At the r²SCAN level, MnRh$_2$ZnSb (P4/nmm, No. 129) shows a G-modulus of 49 GPa and a Young's modulus of elasticity of 129 GPa.
At the r²SCAN level, Sm$_2$Fe$_2$O$_3$Se$_2$ (I4/mmm, No. 139) shows a G-modulus of 46.6 GPa, a Young's modulus of elasticity of 120 GPa, a ν of 0.28, a ρ of 6.94 g/cm^3, an inverse volume compressibility of 84.2 GPa and a universal anisotropy factor A$_U$ of 0.70.